ZnLiNaS₂ (I-4m2) by r²SCAN -> formation energy -1.2 eV per atom
Al₃SbAs₂ (I-4m2) by PET-OMAD-S (machine-learned potential) -> formation energy -0.3 eV per atom
Zn₃Cu₂Ca (P6/mmm) by GGA-PBEsol -> formation energy -0.2 eV per atom
RbTe (P-62m) by r2SCAN+rVV10 -> formation energy -1.0 eV per atom
AlGa₂As₂Sb (I-4m2) by DFT-LDA (remark: doubtful: it includes the strain energy of another functional's geometry) -> formation energy -0.3 eV per atom
CrCo₃Li₄O₈ (R-3m) by r2SCAN+U -> formation energy -1.9 eV per atom
TiZrCl₂F₂ (P-6m2), superlattice period 1 + 1 by SCAN (remark: doubtful: it includes the strain energy of another functional's geometry) -> formation energy -2.1 eV per atom
Ba2ZnMoO6 (Fm-3m) by r²SCAN -> formation energy -2.6 eV per atom
CdSr₃Cl₈ (R-3m) by vdW-DF3-opt2 -> formation energy -2.3 eV per atom
AlScCO (P6₃mc) by r2SCAN+rVV10 -> formation energy -2.0 eV per atom
Au₅Ag (P4/mmm) by r²SCAN -> formation energy 0.0 eV per atom
SnLi₂TeO₆ (Pnn2) by GGA-PBE -> formation energy -1.6 eV per atom
Pt₂Si₃ (P6₃/mmc) by r²SCAN -> formation energy -0.5 eV per atom
AlCoNd₂O₆ (P2₁/c) by r2SCAN+U -> formation energy -3.1 eV per atom
Pb₂SrBaO₆ (Pmma), Pmma ordering, 67% unlike pairs by DFT-LDA -> formation energy -2.1 eV per atom
SnPbPAs (R3m) by r²SCAN (remark: doubtful: it includes the strain energy of another functional's geometry) -> formation energy 0.0 eV per atom
UScS₃ (Cmcm) by GGA-PBE -> formation energy -1.7 eV per atom
WSe₂ (P-6m2) by r2SCAN+rVV10 -> formation energy -0.6 eV per atom [experiment: WSe2 (P63/mmc): formation enthalpy -190.2 kJ/mol (298.15 K, third-law evaluation of vapour pressures at 1173-1423 K, uncertainty 10 kJ/mol, Knudsen effusion)]
AlTlSe₂ (I-4m2) by HSE06+D3 -> formation energy -0.8 eV per atom
Al₂RuCo (P4/mmm), superlattice period 1 + 1 by GGA-PBEsol -> formation energy -0.6 eV per atom
LaLiSi3 (I4mm) by GGA-PBEsol -> formation energy -0.4 eV per atom
HgCsCl₃ (P4/mmm) by r2SCAN+rVV10 -> formation energy -1.5 eV per atom
Fe₂Ba₂O₅ (C2) by r2SCAN+rVV10 -> formation energy -2.4 eV per atom
WVCO (R3m) by LAK -> formation energy -0.8 eV per atom
NbInO₃ (R3m) by r²SCAN -> formation energy -2.2 eV per atom
Cs₃SbS₃ (R3c) by r²SCAN -> formation energy -1.2 eV per atom
BaSi₃ (I4/mmm) by r²SCAN -> formation energy -0.2 eV per atom
Eu₂HOBr (Cmme) by r²SCAN -> formation energy -2.1 eV per atom
WVN₂ (Imm2) by GGA-PBEsol -> formation energy -0.9 eV per atom
Ni₂MgGd₂ (P4/mbm) by r²SCAN -> formation energy -0.3 eV per atom
Nb₂CGa MAX phase by MACE-MPA-0 (machine-learned potential) -> formation energy -0.6 eV per atom
AlAsO₄ (Cmcm) by GGA-PBEsol -> formation energy -2.0 eV per atom [experiment: AlAsO4 (P3121): formation enthalpy -1431.1 kJ/mol (298.15 K)]